## AlZnSc (#187)
r2SCAN results
calculated band gap: 0.0 eV

## MoHfSr$_{2}$O$_{6}$ (#225), keeping the Ba$_{2}$HfMoO$_{6}$ lattice
HSE06 results
calculated band gap: 0.0 eV